Simulation summary

pentahydrite (MgSO4·5H2O), electron transport by r²SCAN + spin-orbit coupling => thermopower S with 1e+18 carriers/cm³ at room temperature -408 μV K⁻¹, thermopower S with 1e+19 carriers/cm³ at room temperature -217 μV K⁻¹, thermopower S with 1e+20 carriers/cm³ at room temperature -71 μV K⁻¹